Calculations on BaNi2Si2 in Cmcm, orthorhombic with r2SCAN+rVV10 yield a work of adhesion to Cu(111) (r2SCAN+rVV10) of 1.03 J/m2, a γ_int with Cu(111) (r²SCAN+rVV10) of 1.85 J/m2 and a Wad/W_coh with Cu(111) (r²SCAN+rVV10) of 0.28.